Computed values

According to PBE+U, Mg2Mn9O16Zn (space group C2, No. 5) (remark: another spin order may be lower) has a net magnetic moment of 5.01 μB per formula unit.

According to rVV10, Magnéli phase O7Ti4 has a net magnetic moment of 0.84 μB per formula unit.